Computed values

compound & theory & remark & result \\
\hline
ScSi(010)/TeO$_{2}$(100) interface, lattice match 2 & r2SCAN+rVV10 with HSE06 band edges & this method failed a lab check: a barrier's change between two metals on one substrate & electron injection barrier 1.28 eV; hole injection barrier 2.85 eV \\
Ta(110) in contact with KCl(110) & r2SCAN+rVV10 with HSE06 band edges & - & electron injection barrier 1.42 eV \\
TiAl(110)/Ba$_{3}$Nb$_{2}$O$_{8}$(01-12) interface & r2SCAN+rVV10 with HSE06 band edges & this method failed a lab check: a barrier's change between two metals on one substrate & electron injection barrier 1.70 eV; hole injection barrier 4.49 eV \\
Cu/Ga$_{2}$AsSb(110) Schottky junction & r2SCAN with HSE06 band edges & this method failed a lab check: a barrier's change between two contacts on one III–V crystal; this method failed a lab check: a barrier's change between two nitrides or other such compounds on Si or Ge & electron injection barrier 0.133 eV; hole injection barrier 0.279 eV \\
Ru/AlSb(001) Schottky junction & r2SCAN with HSE06 band edges & this method failed a lab check: a barrier's change between two contacts on one III–V crystal; this method failed a lab check: a barrier's change between two nitrides or other such compounds on Si or Ge & electron injection barrier 0.94 eV; hole injection barrier 0.63 eV \\
IrO$_{2}$(100)/Ho$_{2}$O$_{2}$Se(01-11) interface & r2SCAN+rVV10 with HSE06 band edges & this method failed a lab check: a barrier's change between two metals on one substrate; 4f levels left out & electron injection barrier 2.65 eV; hole injection barrier 0.31 eV \\
Pd$_{3}$S(111)/cubic CdS(100) interface & r2SCAN+rVV10 with HSE06 band edges & this method failed a lab check: a barrier's change between two metals on one substrate & electron injection barrier 0.48 eV; hole injection barrier 1.63 eV \\
Cr(110) in contact with ZrSiO$_{4}$(101) & r2SCAN+rVV10 with HSE06 band edges & - & electron injection barrier 2.23 eV \\
Ga(010) in contact with ZrSiO$_{4}$(101) & r2SCAN+rVV10 with HSE06 band edges & - & electron injection barrier 2.52 eV \\
TiN(100) contact to single-layer MoS$_{2}$ & r2SCAN+rVV10 with HSE06 band edges & this method failed a lab check: a barrier's change between two contacts, against spectra & electron injection barrier 0.134 eV; hole injection barrier 1.944 eV \\
Ag(110) contact to single-layer GaSe & r2SCAN+rVV10 with HSE06 band edges & this method failed a lab check: a barrier's change between two contacts, against spectra & electron injection barrier 0.529 eV; hole injection barrier 2.46 eV \\
Co(0001) in contact with SrO(001) & r2SCAN+rVV10 with HSE06 band edges & - & electron injection barrier 2.29 eV \\
Ta$_{0.6}$Ga$_{0.4}$O$_{2.1}$/4H-SiC heterojunction & r2SCAN with hybrid band edges & a learned potential made the glass; this method failed a lab check: barrier for electrons & conduction-band offset (Ta$_{0.6}$Ga$_{0.4}$O$_{2.1}$ minus 4H-SiC) 0.476 eV \\
PdSi(011)/Si$_{3}$Ge(110) [diamond structure (100)] interface & r2SCAN+rVV10 with HSE06 band edges & this method failed a lab check: a barrier's change between two metals on one substrate & electron injection barrier 0.54 eV; hole injection barrier 0.29 eV \\
Cr/ZnO(000-1) Schottky junction & r2SCAN with HSE06 band edges & this method failed its lab check & electron injection barrier -0.40 eV; hole injection barrier 2.90 eV \\
MnAl(001)/NaCl(100) interface & r2SCAN+rVV10 with HSE06 band edges & this method failed a lab check: a barrier's change between two metals on one substrate & electron injection barrier 2.09 eV; hole injection barrier 4.60 eV \\
V$_{2}$C(110)/Ca$_{2}$ZnN$_{2}$(001) interface & r2SCAN+rVV10 with HSE06 band edges & this method failed a lab check: a barrier's change between two metals on one substrate & electron injection barrier 0.83 eV; hole injection barrier 0.77 eV \\
Nb3Au on AlP(001) & r2SCAN with HSE06 band edges & this method failed its lab check & electron injection barrier 0.55 eV; hole injection barrier 1.71 eV \\
Co/β-Ga$_{2}$O$_{3}$(010) Schottky junction & r2SCAN with HSE06 band edges & this method failed its lab check & electron injection barrier 1.13 eV; hole injection barrier 3.05 eV \\
Re(0001)/LiOH(001) interface & r2SCAN+rVV10 with HSE06 band edges & this method failed a lab check: a barrier's change between two metals on one substrate & electron injection barrier 2.05 eV; hole injection barrier 4.14 eV \\
amorphous Zr0.7Al0.3O1.85 on Ge & r2SCAN with hybrid band edges & a learned potential made the glass; this method failed its lab check & conduction-band offset (Zr$_{0.7}$Al$_{0.3}$O$_{1.85}$ minus Ge) 2.388 eV; valence-band offset (Ge minus Zr$_{0.7}$Al$_{0.3}$O$_{1.85}$) 3.024 eV \\
Fm-3m Cu(110) on P3121 Te(10-10) & r2SCAN+rVV10 with HSE06 band edges & this method failed a lab check: a barrier's change between two metals on one substrate & electron injection barrier 0.08 eV; hole injection barrier 0.34 eV \\
Ti$_{2}$GaN(0001)/NdAlO$_{3}$(10-11) interface & r2SCAN+rVV10 with HSE06 band edges & this method failed a lab check: a barrier's change between two metals on one substrate; 4f levels left out & electron injection barrier 1.62 eV; hole injection barrier 4.06 eV \\
Ta$_{3}$Al$_{2}$C(110)/K$_{2}$PdCl$_{6}$(110) interface & r2SCAN+rVV10 with HSE06 band edges & this method failed a lab check: a barrier's change between two metals on one substrate & electron injection barrier 0.187 eV; hole injection barrier 1.95 eV \\
tetragonal MoO$_{2}$(100)/CaGa$_{4}$O$_{7}$(100) interface & r2SCAN+rVV10 with HSE06 band edges & this method failed a lab check: a barrier's change between two metals on one substrate & electron injection barrier 0.91 eV; hole injection barrier 3.57 eV \\
Tm$_{0.6}$Al$_{0.4}$O$_{0.91}$N$_{0.39}$/InGaAs$_{2}$ heterojunction & r2SCAN with hybrid band edges & a learned potential made the glass; this method failed its lab check; 4f levels left out & conduction-band offset (Tm$_{0.6}$Al$_{0.4}$O$_{0.91}$N$_{0.39}$ minus InGaAs$_{2}$) 2.211 eV; valence-band offset (InGaAs$_{2}$ minus Tm$_{0.6}$Al$_{0.4}$O$_{0.91}$N$_{0.39}$) 1.447 eV \\
FeNi$_{3}$(100)/BaTe(100) interface & r2SCAN+rVV10 with HSE06 band edges & this method failed a lab check: a barrier's change between two metals on one substrate & electron injection barrier 0.10 eV; hole injection barrier 1.95 eV \\
TiSi$_{2}$(001) [Fddd]/GaGeTe(0001) interface & r2SCAN+rVV10 with HSE06 band edges & this method failed a lab check: a barrier's change between two metals on one substrate & electron injection barrier 0.139 eV; hole injection barrier 0.665 eV \\
I4/mmm TiAl3(001) on Amm2 BaTiO3(010) & r2SCAN+rVV10 with HSE06 band edges & this method failed a lab check: a barrier's change between two metals on one substrate & electron injection barrier 0.15 eV; hole injection barrier 3.36 eV \\
Im-3m Cs(110) on P21/c As2Se3(010) & r2SCAN+rVV10 with HSE06 band edges & this method failed a lab check: a barrier's change between two metals on one substrate & electron injection barrier 0.90 eV; hole injection barrier 1.07 eV \\
α-W(110)/Ba$_{3}$As$_{14}$(011) interface & r2SCAN+rVV10 with HSE06 band edges & this method failed a lab check: a barrier's change between two metals on one substrate & electron injection barrier 1.24 eV; hole injection barrier 0.51 eV \\
P4/mbm Nb3Si2(100) on R-3m KTbS2(0001) & r2SCAN+rVV10 with HSE06 band edges & this method failed a lab check: a barrier's change between two metals on one substrate; 4f levels left out & electron injection barrier 0.505 eV; hole injection barrier 2.64 eV \\